Q: What does r²SCAN+rVV10 give for GaMnB (space group Cmmm, no. 65)?
A: The unit cell volume (Z = 4) is 128.5 Å³ and the volume per atom is 10.71 Å³.

Q: What does r2SCAN meta-GGA give for Cu2TiTe3 (space group C2/m)?
A: The unit cell volume is 569.3 Å³ and the number of formula units Z is 4.

Q: What does GGA-PBE give for Ta2YLuO8 (space group P2, no. 3)?
A: The unit cell volume (Z = 1) is 149.6 Å³ and the volume per atom is 12.47 Å³.

Q: What does GGA-PBEsol give for B3P2Sb (space group P3m1, no. 156)?
A: The unit cell volume is 81.41 Å³, the number of formula units Z is 1 and the volume per atom is 13.57 Å³.

Task: estimate the PET-OMat-S (machine-learned potential) result for AlB2-type TiB2.
Answer: unit cell volume (3 atoms) 25.72 Å³

Task: estimate the r2SCAN meta-GGA result for NaCl-type BiSc.
Answer: unit cell volume 217.5 Å³ and number of formula units Z 4

Task: estimate the r²SCAN+D3(BJ)+SOC result for Cd2HgSSe2 (space group P3m1, no. 156).
Answer: unit cell volume (Z = 1) 163.9 Å³ and volume per atom 27.32 Å³

Q: What does r2SCAN meta-GGA give for gray tin (Sn)?
A: The unit cell volume is 282.9 Å³ and the number of atoms in the cell is 8.

Task: estimate the r²SCAN+rVV10 result for NpNa2Te3 (space group C2/m, no. 12).
Answer: unit cell volume 762.5 Å³ and number of formula units Z 4

Task: estimate the WC result for C (space group Fd-3m, no. 227).
Answer: unit cell volume 45.95 Å³, number of atoms in the cell 8 and volume per atom 5.744 Å³

Q: What does GGA-PBEsol give for MgCaGe (space group P4/nmm, no. 129)?
A: The unit cell volume (6 atoms) is 139.1 Å³.

Task: estimate the PBE+D3 result for PdGd (space group Cmcm, no. 63).
Answer: unit cell volume 177.4 Å³, number of atoms in the cell 8 and volume per atom 22.17 Å³

Q: What does r2SCAN meta-GGA give for 3C-Ag?
A: The unit cell volume is 69.26 Å³ and the number of atoms in the cell is 4.

Task: estimate the r2SCAN meta-GGA result for SnBa4P (space group P4/mmm, no. 123).
Answer: unit cell volume (6 atoms) 259.1 Å³ and volume per atom 43.18 Å³

Q: What does GFN1-xTB (tight binding) give for wurtzite InP (space group P6_3mc, no. 186)?
A: The unit cell volume (4 atoms) is 106.8 Å³.

Q: What does r2SCAN meta-GGA give for K3Ca2BiO6 (space group C2/m)?
A: The unit cell volume is 377.8 Å³ and the number of formula units Z is 2.

Q: What does PET-OMat-S (machine-learned potential) give for IrTa2 (space group I4/mmm, no. 139)?
A: The unit cell volume (Z = 2) is 102.3 Å³.

Q: What does r2SCAN meta-GGA give for TaTiB (space group Cmcm, no. 63)?
A: The unit cell volume is 157.6 Å³, the number of formula units Z is 4 and the volume per atom is 13.13 Å³.

Q: What does HSE06 hybrid DFT give for TiAgPtAl (space group I-4m2)?
A: The unit cell volume is 124.6 Å³ and the number of formula units Z is 2.

Task: estimate the GGA-PBEsol result for TiLaO3 (space group R-3c, no. 167).
Answer: unit cell volume (hexagonal axes) 359.7 Å³ and number of atoms in the cell 30

Task: estimate the r2SCAN meta-GGA result for Ga3ZnPt4Ge4 (space group P-43m, no. 215).
Answer: unit cell volume 211.6 Å³ and number of atoms in the cell 12

Q: What does SevenNet-0 (machine-learned potential) give for AuBa2O2F (space group R-3m, no. 166)?
A: The unit cell volume (hexagonal axes) is 427.9 Å³, the number of formula units Z is 3 and the volume per atom is 23.77 Å³.

Q: What does r2SCAN meta-GGA give for Pb4SSeTe2 (space group Cmmm, no. 65)?
A: The unit cell volume is 507.4 Å³, the number of formula units Z is 2 and the volume per atom is 31.71 Å³.

Q: What does MS2 give for layered LiVO2 (space group R-3m)?
A: The unit cell volume (hexagonal axes, 12 atoms) is 105.7 Å³ and the volume per atom is 8.810 Å³.

Q: What does SevenNet-l3i5 (machine-learned potential) give for YAl3F12 (space group Im-3m)?
A: The unit cell volume (32 atoms) is 456.5 Å³.

Q: What does GGA-PBEsol give for Ti2Hf2Mg4P3N5 (space group P1, no. 1)?
A: The unit cell volume (Z = 1) is 228.7 Å³.

Task: estimate the GGA-PBEsol result for rhombohedral AlLaO3 (space group R-3c, no. 167).
Answer: unit cell volume (hexagonal axes) 324.9 Å³ and number of formula units Z 6

Task: estimate the PET-OMAD-S (machine-learned potential) result for AlInBSb3 (space group Pmn2_1, no. 31).
Answer: unit cell volume 315.0 Å³, number of atoms in the cell 12 and volume per atom 26.25 Å³

Q: What does GGA-PBEsol give for ZnAg2La4Mg (space group R-3m, no. 166)?
A: The unit cell volume (hexagonal axes) is 644.7 Å³ and the number of formula units Z is 3.

Task: estimate the GGA-PBE result for Co2TmMg9 (space group P6/mmm, no. 191).
Answer: unit cell volume (12 atoms) 244.8 Å³ and volume per atom 20.40 Å³

Task: estimate the r2SCAN meta-GGA result for Li2CoAl2Si (space group P3m1).
Answer: unit cell volume (6 atoms) 73.02 Å³

Task: estimate the GGA-PBEsol result for B2 AuMg (space group Pm-3m, no. 221).
Answer: unit cell volume (Z = 1) 34.51 Å³